| Formula | Symmetry | Case | Theory | RPA-corrected E_f(V_Pd) [eV] |
|---|---|---|---|---|
| MgPd6In | Fm-3m, no. 225 | neutral missing Pd atom (v_Pd) | r2SCAN with the RPA's correction | 1.48 |